compound & symmetry & functional & cell volume (Z = 1) [Å³] \\
\hline
Al$_{2}$AgCu$_{5}$ & No. 123 & PET-OMat-S (machine-learned potential) & 105.6 \\